formula, space group, theory, remark, total magnetization per formula unit [μB]
NiVO(PO4), No. 15, PBE+U, -, 4.0
Ni9Pt2Pd, No. 123, LDA, -, 7.09
LiCuZr2S4, No. 10, r²SCAN, -, 0.00
HfCoNiSi2, No. 119, GGA-PBE, other calculations of this phase find no net moment, 0.84